DFT (r2SCAN) gives Co4MnPr [No. 216] a unit cell volume of 352.1 Å³ and a number of formula units Z of 4.